Simulation summary

Task: estimate the r²SCAN result for tetragonal YSc2Au3 (P4/mmm).
Answer: E_hull 20 meV atom⁻¹, cohesive energy E_c 4.61 eV/atom, density of states at the Fermi level 0.60 per eV per atom, bare Sommerfeld coefficient 8.40 mJ/(mol K²), mass density 10.38 g/cm^3 and SOC-corrected formation energy -0.905 eV/atom

Q: What does r²SCAN give for orthorhombic Sc5Sb2As (Pnma)?
A: The E_hull is 0.0 meV atom⁻¹, the cohesive energy E_c is 4.61 eV/atom, the density of states at the Fermi level is 0.73 per eV per atom, the bare Sommerfeld coefficient is 13.84 mJ/(mol K²), the mass density is 5.12 g/cm^3 and the SOC-corrected formation energy is -1.094 eV/atom.

Q: What does r²SCAN give for MgAuZn (I4mm)?
A: The E_hull is 50 meV atom⁻¹, the cohesive energy E_c is 2.57 eV/atom, the density of states at the Fermi level is 0.26 per eV per atom, the bare Sommerfeld coefficient is 1.83 mJ/(mol K²), the mass density is 9.60 g/cm^3 and the SOC-corrected formation energy is -0.383 eV/atom.

Q: What does r²SCAN give for monoclinic Zr4Mn3Ir (P2/m)?
A: The E_hull is 126 meV atom⁻¹, the cohesive energy E_c is 5.20 eV/atom, the density of states at the Fermi level is 0.73 per eV per atom, the bare Sommerfeld coefficient is 13.76 mJ/(mol K²), the mass density is 8.15 g/cm^3 and the SOC-corrected formation energy is -0.255 eV/atom.

Task: estimate the r²SCAN result for tetragonal MnNi5P (P4/mmm).
Answer: E_hull 18 meV atom⁻¹, cohesive energy E_c 4.61 eV/atom, density of states at the Fermi level 0.48 per eV per atom, bare Sommerfeld coefficient 7.84 mJ/(mol K²) and mass density 7.93 g/cm^3

Q: What does r²SCAN give for cubic Ca3Pb (Pm-3m)?
A: The E_hull is 53 meV atom⁻¹, the cohesive energy E_c is 2.75 eV/atom, the density of states at the Fermi level is 0.07 per eV per atom, the bare Sommerfeld coefficient is 0.68 mJ/(mol K²), the mass density is 4.25 g/cm^3 and the SOC-corrected formation energy is -0.488 eV/atom.

Q: What does r²SCAN give for monoclinic Ba3Au8Sn3 (C2/m)?
A: The E_hull is 32 meV atom⁻¹, the cohesive energy E_c is 3.69 eV/atom, the density of states at the Fermi level is 0.41 per eV per atom, the bare Sommerfeld coefficient is 13.6 mJ/(mol K²), the mass density is 11 g/cm^3 and the SOC-corrected formation energy is -0.592 eV/atom.

Q: What does r²SCAN give for MgMnCu4Zn2 (P4/mmm)?
A: The E_hull is 53 meV atom⁻¹, the cohesive energy E_c is 3.02 eV/atom, the density of states at the Fermi level is 0.32 per eV per atom, the bare Sommerfeld coefficient is 6.00 mJ/(mol K²) and the mass density is 7.31 g/cm^3.

Q: What does r²SCAN+rVV10 give for La4CICl4 (C2/m)?
A: The E_hull is 35 meV atom⁻¹, the cohesive energy E_c is 5.06 eV/atom, the density of states at the Fermi level is 0.33 per eV per atom, the bare Sommerfeld coefficient is 7.9 mJ/(mol K²), the mass density is 4.61 g/cm^3 and the SOC-corrected formation energy is -1.920 eV/atom.

Q: What does r²SCAN give for cubic CaPt4In (F-43m)?
A: The E_hull is 41 meV atom⁻¹, the cohesive energy E_c is 5.27 eV/atom, the density of states at the Fermi level is 0.35 per eV per atom, the bare Sommerfeld coefficient is 4.92 mJ/(mol K²), the mass density is 14.19 g/cm^3 and the SOC-corrected formation energy is -0.704 eV/atom.

Task: estimate the r²SCAN result for Ca2Ir4SnGe3 (P-4m2).
Answer: E_hull 47 meV atom⁻¹, cohesive energy E_c 5.39 eV/atom, density of states at the Fermi level 0.40 per eV per atom, bare Sommerfeld coefficient 9.5 mJ/(mol K²), mass density 10.51 g/cm^3 and SOC-corrected formation energy -0.619 eV/atom

Q: What does r²SCAN give for tetragonal CaNbIr (P4/nmm)?
A: The E_hull is 16 meV atom⁻¹, the cohesive energy E_c is 5.67 eV/atom, the density of states at the Fermi level is 0.70 per eV per atom, the bare Sommerfeld coefficient is 4.95 mJ/(mol K²), the mass density is 7.69 g/cm^3 and the SOC-corrected formation energy is -0.456 eV/atom.